compound	space group	case	functional	remark	result
RuCo4NiIn2	R-3m	-	DFT (r2SCAN)	-	density of states within about 0.2 eV of the Fermi energy 0.512 states/eV per atom; spin polarisation in the vicinity of the Fermi level -26.14 %; largest single-site spin moment (m_max) 1.643 μB
SrCuAsF7	P-1	-	DFT (r2SCAN)	-	atomic volume 14 Å3/atom
amorphous Zr48Ti21Ga16Al15 oxide	-	-	r²SCAN with HSE06's shift	a learned potential made the glass	computed Tauc bandgap Eg 4.354 eV; n (λ = 633 nm) 2.115
cesium plutonyl chloride (Cs2PuO2Cl4)	C2/m	-	r²SCAN+rVV10	-	O a-axis RMS displacement at 298 K 0.167 Å; b-axis RMS displacement of O at 298 K 0.231 Å; √⟨u_c²⟩ of O at 298 K 0.171 Å; Cl a-axis RMS displacement at 298 K 0.168 Å; b-axis RMS displacement of Cl at 298 K 0.162 Å; √⟨u_c²⟩ of Cl at 298 K 0.174 Å
MnFe3Ni12	P4/mmm	-0.5% [110] uniaxial strain	hybrid DFT (HSE06)	-	density of states within about 0.4 eV of the Fermi energy 0.172 states/eV per atom; spin polarisation in the vicinity of the Fermi level 15.43 %; largest single-site spin moment (m_max) 3.872 μB
CaAs2P	P-1	-	DFT (r2SCAN)	-	atomic volume 22 Å3/atom
ordered Sn0.125Ge0.625Si0.25	Cmm2	(001)-plane biaxial strain: +4.5%	DFT (r2SCAN)	-	a 8.455 Å; length of lattice vector b 8.475 Å; unit-cell edge length c 5.536 Å; density ρ 4.504 g/cm³; mean nearest-neighbour (NN) spacing 2.504 Å; minimum first-shell coordination distance d_min of Ge 2.477 Å
Y4CuS3	Cmmm	-	DFT (r2SCAN)	metallic, and in good metals electrons carry most of the heat	B/G ratio 1.94; longitudinal elastic wave velocity (vl) 5.39 km s⁻¹; shear sound velocity 2.98 km s⁻¹; Debye-averaged speed of sound 3.32 km s⁻¹; ΘD 354 K; glass limit of κ_lat 0.81 W m⁻¹ K⁻¹
ordered AgAlTe1.5Se0.5	C2	-	r²SCAN + SOC	-	intrinsic thermopower along the most conductive direction at 900 K -579 μV K⁻¹; undoped Seebeck coefficient along the second-best conducting direction at 900 K -621 μV K⁻¹; undoped Seebeck coefficient along the third-best conducting direction at 900 K -630 μV K⁻¹
Al5O6(BO3)	Cmc21	-	DFT (r2SCAN)	-	average on-site harmonic force constant for aluminum 398 N/m; average on-site harmonic force constant for boron 661 N/m; average on-site harmonic force constant for oxygen 348 N/m
WAl5	P6322	-	mBEEF	-	ΔEf -0.2 eV per atom
Y3BiS6	P21/m	F(S) center	the study of a defect (r²SCAN, against HSE06's band edges)	-	ΔEf of the defect at midgap under optimal growth conditions for its formation 0.13 eV